DFT results

Mn2Co3Ge (space group Cmmm); r²SCAN; shear modulus μ 106 GPa; Young's modulus of elasticity 266 GPa; Poisson ratio 0.25; crystallographic density Dx 8.55 g/cm^3; K 178 GPa; universal anisotropy factor AU 0.43
Cu6InGe (space group P-6m2); r2SCAN+rVV10; shear modulus μ 49 GPa; Young's modulus of elasticity 133 GPa
Er3Os4Ge13 (space group Pm-3n); r²SCAN; shear modulus μ 72.1 GPa; Young's modulus of elasticity 182 GPa; Poisson ratio 0.27; crystallographic density Dx 10.1 g/cm^3; K 130 GPa; universal anisotropy factor AU 0.07
In4Se3S2 (space group C2/m); r2SCAN+rVV10; shear modulus μ 26.9 GPa; Young's modulus of elasticity 68.7 GPa; Poisson ratio 0.28; crystallographic density Dx 5.76 g/cm^3; K 50.0 GPa; universal anisotropy factor AU 0.31
orthorhombic-I SnO2; r²SCAN; shear modulus μ 102 GPa; Young's modulus of elasticity 262 GPa; vs expt.: SnO2 (P42/mnm): Young's modulus = 230 GPa (typical, dense ceramic); SnO2 (rutile, P42/mnm): shear modulus = 101.67 GPa (298 K, Hill average from single-crystal constants, ultrasonic pulse)
Mn2O2Se (space group I4/mmm); r²SCAN; shear modulus μ 50.2 GPa; Young's modulus of elasticity 131 GPa; Poisson ratio 0.31; crystallographic density Dx 5.44 g/cm^3; K 105 GPa; universal anisotropy factor AU 1.8
ScTi2InN (space group P4/mmm); r²SCAN; shear modulus μ 76.4 GPa; Young's modulus of elasticity 193 GPa; Poisson ratio 0.26; crystallographic density Dx 5.70 g/cm^3; K 135 GPa; universal anisotropy factor AU 0.29
CoAuTe4 (space group P2/m); r2SCAN+rVV10; shear modulus μ 31.0 GPa; Young's modulus of elasticity 74.3 GPa; Poisson ratio 0.20; crystallographic density Dx 8.38 g/cm^3; K 37.4 GPa; universal anisotropy factor AU 1.1
V4ZnC2S (space group P-6m2); r²SCAN; shear modulus μ 120 GPa; Young's modulus of elasticity 295 GPa; Poisson ratio 0.23; crystallographic density Dx 5.86 g/cm^3; K 180 GPa; universal anisotropy factor AU 0.18
NaCuAl2Te4 (space group P21/m); r2SCAN+rVV10; shear modulus μ 12 GPa; Young's modulus of elasticity 31.1 GPa
DyFe6Ga6 (space group Immm); r²SCAN; shear modulus μ 72.2 GPa; Young's modulus of elasticity 182 GPa; Poisson ratio 0.26; crystallographic density Dx 8.25 g/cm^3; K 127 GPa; universal anisotropy factor AU 0.36
Gd2H4S (space group R-3m); r²SCAN; shear modulus μ 62 GPa; Young's modulus of elasticity 150 GPa
La4CoC3 (space group Pm-3m); r²SCAN; shear modulus μ 27 GPa; Young's modulus of elasticity 74 GPa
LuY5Cu6Ge6 (space group P3m1), no spin; r2SCAN+rVV10; shear modulus μ 53.6 GPa; Young's modulus of elasticity 135 GPa
Nb2Ni2Sn (space group Cmmm); r²SCAN; shear modulus μ 70.2 GPa; Young's modulus of elasticity 185 GPa; Poisson ratio 0.32; crystallographic density Dx 9.06 g/cm^3; K 170 GPa; universal anisotropy factor AU 0.32
tetragonal AgGaS2; r2SCAN+rVV10; shear modulus μ 18 GPa; Young's modulus of elasticity 50 GPa; vs expt.: shear modulus = 19 GPa, Young's modulus = 52 GPa
Ba2NbN3 (space group C2/c); r²SCAN; shear modulus μ 31.1 GPa; Young's modulus of elasticity 80.8 GPa; Poisson ratio 0.30; crystallographic density Dx 5.62 g/cm^3; K 66.3 GPa; universal anisotropy factor AU 0.62
V3O5 (space group P-1); r2SCAN+U; shear modulus μ 92 GPa; Young's modulus of elasticity 241 GPa
Rh3IrZn4 (space group P4/mmm); r²SCAN; shear modulus μ 87.2 GPa; Young's modulus of elasticity 229 GPa; Poisson ratio 0.31; crystallographic density Dx 11.8 g/cm^3; K 204 GPa; universal anisotropy factor AU 0.72
ZrCl4 (space group P2/c); r2SCAN+rVV10; shear modulus μ 7.9 GPa; Young's modulus of elasticity 19.8 GPa; Poisson ratio 0.25; crystallographic density Dx 2.85 g/cm^3; K 12.7 GPa; universal anisotropy factor AU 1.4; vs expt.: density = 2.8 g/cm³ (specific gravity)
Ba2SrF8 (space group C2/m); r²SCAN; shear modulus μ 25.2 GPa; Young's modulus of elasticity 65.9 GPa; Poisson ratio 0.31; crystallographic density Dx 4.96 g/cm^3; K 55.5 GPa; universal anisotropy factor AU 1.2
CoRuS4 (space group P21/c); r²SCAN; shear modulus μ 99 GPa; Young's modulus of elasticity 241 GPa
Fe2O(SO4)2·8H2O (space group P-1); r2SCAN+U+rVV10; shear modulus μ 7 GPa; Young's modulus of elasticity 17 GPa
Y4PtAl3 (space group Pmm2); r²SCAN; shear modulus μ 36.1 GPa; Young's modulus of elasticity 92.5 GPa; Poisson ratio 0.28; crystallographic density Dx 5.43 g/cm^3; K 68.5 GPa; universal anisotropy factor AU 1.5